DFT results

Ca6Zn5In (Cmmm) / r2SCAN meta-GGA / imaginary part of the interband dielectric function at 0.5 eV: 73 / imaginary part of the interband dielectric function at 0.75 eV: 24 / imaginary part of the interband dielectric function at 1 eV: 11 / imaginary part of the interband dielectric function at 1.25 eV: 7.4 / imaginary part of the interband dielectric function at 1.5 eV: 5.7 / imaginary part of the interband dielectric function at 2 eV: 10
ordered LaTe0.2S0.8 (Immm) / r2SCAN+rVV10 / N(E_F): 0.57 per eV per atom
La2NiZrS5 (Cmc21) / r2SCAN meta-GGA / K_0: 87 GPa
cubic double perovskite Sr2AlNbO6 / AM05 / electron band mass: 0.85 mₑ
CeRhIrGe2 (P4/nmm) / r2SCAN meta-GGA / magnetization M: 0.00 μB per atom
Ag2MgSiSe3S (Pc), neutral vacant S site / r2SCAN meta-GGA / total magnetic moment change ΔM upon vacancy formation: 0.00 μ_B
C8H3BrO4Zn (P21/c) / r2SCAN+rVV10 / theoretical smallest direct band-gap energy E_g,dir: 3.51 eV
BaAgRhF6 (P312) / r2SCAN meta-GGA / ratio of bulk modulus to shear modulus: 4.61 / longitudinal acoustic velocity: 3.75 km s⁻¹ / speed of sound (transverse waves): 1.54 km s⁻¹ / average sound velocity: 1.74 km s⁻¹ / Debye temperature (Θ_D): 200 K / theoretical minimum κ_L: 0.56 W m-1 K-1